Simulation summary

formula, space group, method, result
orthorhombic Cu₄Hf₂ScGe₄, #71, r2SCAN, ε_2^inter(3 eV) 19; ε_2^inter(5 eV) 10
cubic Ga₁₂Mg₁₇, #217, r2SCAN, ε_2^inter(3 eV) 8.5; ε_2^inter(5 eV) 1.7
trigonal Ga₂MgSc₃, #164, r2SCAN, ε_2^inter(0.5 eV) 23; ε_2^inter(0.75 eV) 20; ε_2^inter(1 eV) 17; ε_2^inter(1.25 eV) 22; ε_2^inter(1.5 eV) 33; ε_2^inter(2 eV) 25
monoclinic Ag₂CuLa₈, #12, r2SCAN, ε_2^inter(0.5 eV) 106; ε_2^inter(0.75 eV) 64; ε_2^inter(1 eV) 51; ε_2^inter(1.25 eV) 40; ε_2^inter(1.5 eV) 33; ε_2^inter(2 eV) 21
orthorhombic AlRu₃Ge₂, #65, r2SCAN, ε_2^inter(0.5 eV) 45; ε_2^inter(0.75 eV) 11; ε_2^inter(1 eV) 4.7; ε_2^inter(1.25 eV) 3.2; ε_2^inter(1.5 eV) 4.2; ε_2^inter(2 eV) 10
rhombohedral SnInNi₃S₂, #166, r2SCAN, ε_2^inter(3 eV) 13; ε_2^inter(5 eV) 6.7
orthorhombic GaZn₂Zr₃, #65, r2SCAN, ε_2^inter(3 eV) 16; ε_2^inter(5 eV) 9.0
rhombohedral Al₃GaHf₂, #166, r2SCAN, ε_2^inter(0.5 eV) 56; ε_2^inter(0.75 eV) 40; ε_2^inter(1 eV) 34; ε_2^inter(1.25 eV) 30; ε_2^inter(1.5 eV) 36; ε_2^inter(2 eV) 33
YPt2Ge3, C2/m, r2SCAN, ε_2^inter(3 eV) 16; ε_2^inter(5 eV) 8.7
orthorhombic Zn₄Ag₂Mn, #65, r2SCAN, ε_2^inter(0.5 eV) 71; ε_2^inter(0.75 eV) 45; ε_2^inter(1 eV) 31; ε_2^inter(1.25 eV) 23; ε_2^inter(1.5 eV) 20; ε_2^inter(2 eV) 21
hexagonal GaVTiC, #187, r2SCAN, ε_2^inter(0.5 eV) 50; ε_2^inter(0.75 eV) 33; ε_2^inter(1 eV) 36; ε_2^inter(1.25 eV) 27; ε_2^inter(1.5 eV) 24; ε_2^inter(2 eV) 19
tetragonal GaIn₄Ag₃Ba₂, #115, r2SCAN, ε_2^inter(0.5 eV) 74; ε_2^inter(0.75 eV) 43; ε_2^inter(1 eV) 27; ε_2^inter(1.25 eV) 26; ε_2^inter(1.5 eV) 24; ε_2^inter(2 eV) 12